Simulation summary

At the RPBE level, the (111) surface of Gd2Mo2O7 (space group Fd-3m) shows a ΔE_O (RPBE) of -0.05 eV, a ΔE_N (RPBE) of 0.54 eV and a ΔE_N* − ΔE_O* (RPBE) of 0.59 eV.